First-principles data

[r2SCAN shifted to the HSE06 gap] CaAlPaO₅ in C2/c, No. 15: refractive index at 589 nm (at 25° from a) = 1.82, refractive index at 589 nm (along b) = 1.84, refractive index at 589 nm (at 48° from c) = 1.86
[r2SCAN+U shifted to the HSE06 gap] CaGe₂VO₇ in C2, No. 5: refractive index at 589 nm (at 40° from c) = 1.94, refractive index at 589 nm (along b) = 1.95, refractive index at 589 nm (at 31° from a) = 2.03
[r2SCAN+rVV10 shifted to the HSE06 gap] PbTm₂Se₄ in Pnma, No. 62: refractive index at 589 nm (along a) = 3.09, refractive index at 589 nm (along b) = 3.10, refractive index at 589 nm (along c) = 3.10
[r2SCAN shifted to the HSE06 gap] Li₂Cu₃(SeO₃)₂(SeO₄)₂ in C2/c, No. 15: refractive index at 589 nm (at 18° from c) = 1.74, refractive index at 589 nm (at 21° from a) = 1.89, refractive index at 589 nm (along b) = 1.90
[r2SCAN+U shifted to the HSE06 gap] Ce₂SeF₄ in R-3m, No. 166: refractive index at 589 nm (across c) = 1.97, refractive index at 589 nm (along c) = 1.98
[r2SCAN+rVV10 shifted to the HSE06 gap] C₁₅H₁₂N₂O₂S in P2₁, No. 4: refractive index at 589 nm (nearly perpendicular to the ab plane) = 1.77, refractive index at 589 nm (along b) = 1.87, refractive index at 589 nm (at 5° from a) = 2.10
[r2SCAN+rVV10 shifted to the HSE06 gap] RbIn₂TaBr₈ in P2/m, No. 10: refractive index at 589 nm (along c) = 0.85, refractive index at 589 nm (along b) = 1.53, refractive index at 589 nm (perpendicular to the bc plane) = 2.24
[r2SCAN shifted to the HSE06 gap + spin-orbit coupling] AlTeI in C2/m: refractive index at 589 nm (at 57° from a) = 2.36, refractive index at 589 nm (at 31° from c) = 2.48, refractive index at 589 nm (along b) = 2.50
[r2SCAN+U shifted to the HSE06 gap] Li₄CrMoO₆ in C2, No. 5: refractive index at 589 nm (at 32° from c) = 2.15, refractive index at 589 nm (at 13° from a) = 2.48, refractive index at 589 nm (along b) = 2.51
[r2SCAN shifted to the HSE06 gap] Cu₄OF₆ in P1, No. 1: refractive index at 589 nm (at 15° from a) = 1.67, refractive index at 589 nm (at 36° from b) = 1.80, refractive index at 589 nm (at 40° from c) = 1.81
[r2SCAN shifted to the HSE06 gap] BaPdV₂O₈ in P-3, No. 147: refractive index at 589 nm (across c) = 2.36, refractive index at 589 nm (along c) = 2.30
[r2SCAN+rVV10 shifted to the HSE06 gap] Ga₂AlTe₃ in C2/m, No. 12: refractive index at 589 nm (along b) = 3.29, refractive index at 589 nm (perpendicular to the ab plane) = 3.31, refractive index at 589 nm (along a) = 3.39
[r2SCAN+rVV10 shifted to the HSE06 gap] K₂USnTe₄ in P2/m, No. 10: refractive index at 589 nm (perpendicular to the ab plane) = 2.73, refractive index at 589 nm (along b) = 3.37, refractive index at 589 nm (along a) = 3.28
[r2SCAN+rVV10 shifted to the HSE06 gap] Y2PbAt2 in R-3m: refractive index at 589 nm (across c) = 1.91, refractive index at 589 nm (along c) = 3.60
[r2SCAN+rVV10 shifted to the HSE06 gap] K₂PrBr₅ in Pnma, No. 62: refractive index at 589 nm (along a) = 1.87, refractive index at 589 nm (along b) = 1.88, refractive index at 589 nm (along c) = 1.89
[r2SCAN+rVV10 shifted to the HSE06 gap] LiH₂SeI in Pmma, No. 51: refractive index at 589 nm (along a) = 1.87, refractive index at 589 nm (along b) = 2.01, refractive index at 589 nm (along c) = 2.14
[r2SCAN+U shifted to the HSE06 gap] CaPbCoF₆ in P-31c, No. 163: refractive index at 589 nm (across c) = 1.60, refractive index at 589 nm (along c) = 1.58
[r2SCAN shifted to the HSE06 gap] orthorhombic manganese germanium nitride: refractive index at 589 nm (along a) = 2.46, refractive index at 589 nm (along b) = 2.44, refractive index at 589 nm (along c) = 2.47
[r2SCAN+U shifted to the HSE06 gap] BaMnTcO₆ in P312, No. 149: refractive index at 589 nm (across c) = 2.72, refractive index at 589 nm (along c) = 2.36
[r2SCAN+rVV10 shifted to the HSE06 gap] SnSbF5 in Pbcm: refractive index at 589 nm (along a) = 1.79, refractive index at 589 nm (along b) = 1.82, refractive index at 589 nm (along c) = 1.86
[r2SCAN shifted to the HSE06 gap] copper zinc tin sulphide in P-42c, No. 112: refractive index at 589 nm (across c) = 3.17, refractive index at 589 nm (along c) = 3.10 [experimental value: Cu2ZnSnS4 (I-4): refractive index = 1.912 (at 193.7 nm, 300 K, spectroscopic ellipsometry), refractive index = 2.694 (at 1549.8 nm, 300 K, spectroscopic ellipsometry)]
[r2SCAN+U+rVV10 shifted to the HSE06 gap] HgTi₂I₆ in C2/m, No. 12: refractive index at 589 nm (at 24° from c) = 2.54, refractive index at 589 nm (along b) = 2.65, refractive index at 589 nm (at 26° from a) = 2.94
[r2SCAN shifted to the HSE06 gap] BaCu(CO3)F2 in P63/m: refractive index at 589 nm (across c) = 1.73, refractive index at 589 nm (along c) = 1.61
[r2SCAN shifted to the HSE06 gap] Ce₂(CN₂)NCl in Cmmm, No. 65: refractive index at 589 nm (along a) = 2.80, refractive index at 589 nm (along b) = 2.94, refractive index at 589 nm (along c) = 2.78